Calculated properties

When CaZnCdSeO6 (R3) (fixed CaZnCdTeO6 cell) is calculated with B3PW91, the reflectance at 589 nm is 10.60 %, the refractive index at 589 nm is 1.965, the extinction coefficient at 589 nm is 0.000, the refractive index at 193 nm is 2.049 and the extinction coefficient at 193 nm is 0.205. We ran PBEsol on Nb2RuCo3 (R-3m) and found that its reflectance at 589 nm is 66.22 %, its refractive index at 589 nm is 2.936, its refractive index at 193 nm is 1.022 and its extinction coefficient at 193 nm is 2.643. When Hf2IrRhCo2Ga2 (P-4m2) is calculated with PBEsol, the reflectance at 589 nm is 45.70 %, the extinction coefficient at 589 nm is 2.307 and the refractive index at 193 nm is 1.572.